{"compound": "C12H16Cl4CuN2", "space_group": "C2/c", "method": "HSE06", "calculated Eg (direct) [eV]": 3.00}
{"compound": "RhPdCuS4", "space_group": "Imma", "method": "HSE06", "calculated Eg (direct) [eV]": 0.72, "calculated band-gap energy (incl. SOC) [eV]": 0.50, "calculated min. direct gap (incl. SOC) [eV]": 0.72}
{"compound": "Ag3SrF6", "space_group": "Cmmm", "method": "HSE06", "calculated Eg (direct) [eV]": 1.43}
{"compound": "Rb3ScS3", "space_group": "C2/m", "method": "r²SCAN+rVV10", "calculated Eg (direct) [eV]": 2.94}
{"compound": "NbFeKSe3", "space_group": "P2_1/m", "method": "HSE06", "calculated Eg (direct) [eV]": 0.74}
{"compound": "IO3", "space_group": "P-1", "method": "HSE06", "calculated Eg (direct) [eV]": 3.52}
{"compound": "Ba2SiO4", "space_group": "P2_1/m", "method": "r2SCAN", "calculated Eg (direct) [eV]": 5.22}
{"compound": "Na2Se2O7", "space_group": "P-1", "method": "HSE06", "calculated Eg (direct) [eV]": 5.26, "calculated band-gap energy (incl. SOC) [eV]": 5.17}
{"compound": "Cs2GeCl4", "space_group": "I4/mmm", "method": "HSE06", "calculated Eg (direct) [eV]": 2.13, "calculated band-gap energy (incl. SOC) [eV]": 2.08}
{"compound": "LaCuOTe", "space_group": "P4/nmm", "method": "r²SCANh", "calculated Eg (direct) [eV]": 2.17, "experiment": "band gap = 2.31 eV (298 K, bulk sample)"}
{"compound": "SnNaRb2OF5", "space_group": "I4mm", "method": "HSE06", "calculated Eg (direct) [eV]": 4.62, "calculated band-gap energy (incl. SOC) [eV]": 4.62, "calculated min. direct gap (incl. SOC) [eV]": 4.62}
{"compound": "Sc2TeS2", "space_group": "Immm", "method": "HSE06+D3", "calculated Eg (direct) [eV]": 2.00, "calculated band-gap energy (incl. SOC) [eV]": 1.28, "theoretical density [g cm⁻³]": 3.93, "energy above the convex hull of competing phases [meV/atom]": 43}
{"compound": "ordered GeTe0.5S0.5", "space_group": "R-3m", "method": "HSE06", "calculated Eg (direct) [eV]": 0.50}
{"compound": "C16H15N3O3S", "space_group": "P-1", "method": "HSE06", "calculated Eg (direct) [eV]": 2.84, "calculated band-gap energy (incl. SOC) [eV]": 2.71}
{"compound": "RbGdSiSe4", "space_group": "P21", "method": "HSE06", "calculated Eg (direct) [eV]": 3.19}
{"compound": "TmTbK2S4", "space_group": "P2/m", "method": "HSE06", "remark": "4f levels left out", "calculated Eg (direct) [eV]": 3.22}